First-principles data

the Bethe-Salpeter equation for an X-ray absorption spectrum (on r2SCAN's bands) run on SiP2O7 in No. 176 (remark: at one of O's 2 sites) finished: BSE-calculated cross-section σ at the first peak of the oxygen K-edge NEXAFS spectrum = 2.37 Mb
the Bethe-Salpeter equation for an X-ray absorption spectrum (on r2SCAN's bands) run on Ca(OF2)2(PF6)2 in No. 2 finished: BSE-calculated cross-section σ at the first peak of the oxygen K-edge NEXAFS spectrum = 10.17 Mb